Calculated properties

Q: What does r2SCAN+rVV10 give for ordered Cs3AgBr1.5Cl0.5 in C2/m, no. 12?
A: The m_h* (∥ b) is 1.5 m0.

Q: What does DFT (r2SCAN) give for CaYCo4Ge4 in P4/mmm, no. 123?
A: The maximum local spin magnetic moment μ_spin within a sphere is 0.86 Bohr magnetons, the avg. spin splitting (VBM − 1 eV to VBM) is 0.058 eV, the avg. spin splitting (CBM to CBM + 1 eV) is 0.059 eV and the max. current spin polarization P_max is 11 %.

Q: What does r2SCAN with spin–orbit coupling give for conduction electrons in double perovskite Cs2NaYCl6?
A: The largest ratio of power factor to scattering time at 300 K is 17 ×10¹⁰ W/(m K² s), the largest ratio of power factor to scattering time at 600 K is 30 ×10¹⁰ W/(m K² s) and the largest ratio of power factor to scattering time at 900 K is 33 ×10¹⁰ W/(m K² s).

Task: estimate the hybrid DFT (HSE06) result for Sn2Zn3Se3Te2 in R-3m, no. 166.
Answer: calculated bandgap 0.00 eV

Q: What does r2SCAN with spin–orbit coupling give for LaMnC in P4/nmm, no. 129?
A: The orbital contribution to the La magnetic moment with spins oriented along the c axis is -0.005 Bohr magnetons and the lanthanum orbital moment m_orb for S ∥ a is -0.002 Bohr magnetons.

Q: What does SevenNet-l3i5 (machine-learned potential) give for a neutral vacancy on the nitrogen sublattice (site 7 of 8) in HfTa2Nb5N8 in P1, no. 1 (32-atom simulation cell, with respect to the elemental phases)?
A: The energy of formation is 2.01 eV.

Q: What does DFT (r2SCAN) give for LuMgHf2N4 in I-4m2, no. 119?
A: The average volume per atom is 11.7 Å³ per atom.

Task: estimate the hybrid DFT (HSE06) result for La2TiPd3Sn4 in P-4m2, no. 115.
Answer: magnitude of the largest Ti magnetic moment within atomic spheres 1.06 Bohr magnetons

Task: estimate the r2SCAN+U result for double perovskite Sr2NiTeO6 in C2/m.
Answer: 44 component of the elastic stiffness tensor in Voigt notation 19.8 GPa, 55 component of the elastic stiffness tensor in Voigt notation 71.3 GPa, 66 component of the elastic stiffness tensor in Voigt notation 28.3 GPa, 15 component of the elastic stiffness tensor in Voigt notation -9.8 GPa, 25 component of the elastic stiffness tensor in Voigt notation 2.9 GPa and 35 component of the elastic stiffness tensor in Voigt notation -2.8 GPa

Q: What does hybrid DFT (HSE06) give for YTiRuO6 in C2/m, no. 12?
A: The maximum on-site magnetic moment is 1.61 Bohr magnetons, the saturation magnetisation μ_0M_s is 0.00 T and the lowest energy among non-FM spin configurations, referenced to FM is -12 meV per magnetic atom.

Q: What does r2SCAN+U give for Ca2Co(BO3)2 in C2/m, no. 12?
A: The Ca-site V_zz is -0.90 ×10²¹ V/m², the η of the EFG at Ca is 0.62, the magnitude of the Ca quadrupole coupling constant is 0.891 MHz, the max. NQR freq. (Ca) is 0.183 MHz, the Co-site V_zz is -10.7 ×10²¹ V/m² and the η of the EFG at Co is 0.63.

Q: What does DFT (r2SCAN) give for Pt3AgB in Imm2, no. 44?
A: The DOS at the Fermi level is 0.30 per eV per atom.

Q: What does PBE0 give for Cs2LaF5 in Pnma, no. 62?
A: The calculated minimum direct band gap is 9.21 eV, the ρ_calc is 4.65 g/cm3 and the signed distance to the hull of all other phases (positive above) is -15 meV atom⁻¹.

Q: What does DFT (r2SCAN) give for Sc3Pd12Al in P4/mmm, no. 123?
A: The Sc 3d partial density of states at the Fermi level per eV per Sc atom is 0.38, the Pd 4d partial density of states at the Fermi level per eV per Pd atom is 0.56 and the Al 3p partial density of states at the Fermi level per eV per Al atom is 0.18.

Q: What does DFT (r2SCAN) give for Ba5LaPt4 in C2/m?
A: The wavelength of the reflectance dip is 520 nm and the R_min at the reflectivity dip is 25 %.

Task: estimate the DFT (r2SCAN) result for TiNb2Pd8 in C2/m, no. 12.
Answer: DOS at the Fermi level 0.57 per eV per atom

Q: What does r2SCAN+rVV10 with dielectric-dependent hybrid r2SCAN band edges give for the cubic ZnS(110)/BeSe(110) heterointerface?
A: The valence band offset of ZnS with respect to BeSe is -0.56 eV.

Task: estimate the MACE-MPA-0 (machine-learned potential) result for Fe2Mn in P-3m1, no. 164.
Answer: single-crystal elastic constant C44 67.61 GPa, VRH Poisson's ratio 0.220, longitudinal wave velocity of the polycrystalline aggregate 5.123 km s⁻¹, polycrystalline shear wave velocity 3.069 km s⁻¹ and elastic-constant Debye temperature T_D 453.5 K

Task: estimate the r2SCAN+rVV10 result for a-HfO2-La2O3-Al2O3 (molar ratio 71.8:14.7:13.5) (remark: a learned potential made the glass).
Answer: density d 7.61 g/cm3

Task: estimate the r2SCAN with HSE06 band edges result for magnesium at the gallium position in Lu3Ga5O12 garnet (16a site at (0, 0, 0)) (remark: further charges may be stable).
Answer: trap level E_t − E_v (0/−) 1.02 eV and trap depth E_c − E_t (0/−) 4.18 eV

Q: What does DFT (r2SCAN) give for Ti3Rh4Zn in R-3m, no. 166?
A: The ΔH_f is -0.81 eV per atom.

Q: What does r2SCAN+rVV10 with HSE06 band edges give for a vacancy on the selenium sublattice in HgCd2Se3 in Cc, no. 9 (4a site at (0.37, 0.42, 0.12)) (remark: further charges may be stable)?
A: The trap level E_t − E_v (2+/0) is 0.67 eV and the trap depth E_c − E_t (2+/0) is 0.27 eV.

Q: What does DFT (r2SCAN) give for the (101) face of Ba2Mn2OSe2F2 in I4/mmm, no. 139 (top layer a half layer of MnO, then Ba, from the bulk band edges)?
A: The surface IP is 2.84 eV.

Task: estimate the DFT (r2SCAN) result for the 119Sn nuclear gamma resonance (NGR) spectrum of MgIn2Sn3 in Cmmm, no. 65.
Answer: site-averaged isomer shift δ_IS (CaSnO3 or SnO2 reference) 2.53 mm/s

Q: What does DFT (r2SCAN) give for Ba2Ir3PdSb4 in P-4m2?
A: The interband ε_2 at 0.5 eV is 52, the interband ε_2 at 0.75 eV is 50, the interband ε_2 at 1 eV is 32, the interband ε_2 at 1.25 eV is 24, the interband ε_2 at 1.5 eV is 16 and the interband ε_2 at 2 eV is 8.2.

Q: What does DFT (r2SCAN) give for Pt6ZnSb in Fm-3m, no. 225?
A: The average volume per atom is 15.6 Å³ per atom.

Q: What does DFT (r2SCAN) give for La4AuAl3 in P4/mmm, no. 123?
A: The average QTAIM charge of La is 1.17 e, the average QTAIM charge of Au is -1.37 e and the average QTAIM charge of Al is -1.11 e.

Q: What does hybrid DFT (HSE06) give for ordered In0.75Al0.25As0.5Sb0.5 in Cmm2, no. 35 (uniaxial strain ε = -1% along [010])?
A: The lowest zone-center optical phonon frequency (negative if imaginary) is 47.19 1/cm.

Q: What does DFT (r2SCAN) give for HfZr2 in Cmcm, no. 63?
A: The average QTAIM charge of Hf is -0.40 e and the average QTAIM charge of Zr is 0.20 e.

Task: estimate the PET-OMat-S (machine-learned potential) result for TaV2N3 in R32, no. 155.
Answer: single-crystal elastic constant C44 204.1 GPa, VRH Poisson's ratio 0.226, longitudinal wave velocity of the polycrystalline aggregate 8.220 km s⁻¹, polycrystalline shear wave velocity 4.893 km s⁻¹ and elastic-constant Debye temperature T_D 762.9 K

Task: estimate the DFT-PBEsol result for As substituting for W in D019 WCo3 in P63/mmc (1 in 6).
Answer: a 5.035 Å, unit-cell parameter c 4.038 Å, average distance from the dopant site to its 12 nearest neighbors 2.513 Å and ΔV_atom/V_atom -0.583 %

Task: estimate the DFT (r2SCAN) result for rhombohedral double perovskite Ba2BiSbO6.
Answer: energy above hull (E_hull) 0.0 meV atom⁻¹, cohesive energy of the solid 4.83 eV per atom, ρ_calc 7.41 g/cm3 and E_form (SOC) -2.180 eV per atom